First-principles data

1. Ca3MgO4 (space group #123), neutral vacant Ca site (site 2 of 2), 32-atom cell: DFT-LDA (remark: doubtful: the moment doesn't fit the electron count, so bands are partly filled on this k-mesh) cell spin magnetic moment 1.786 Bohr magnetons, highest spin moment of any atom 0.501 Bohr magnetons
2. Mg2Mn3O8 (space group #12): r2SCAN+U modulus of rigidity 50.8 GPa, tensile modulus 136 GPa, Poisson's coefficient ν 0.34, mass per unit volume 4.31 g/cm^3, hydrostatic bulk modulus 123 GPa, universal anisotropy 9.7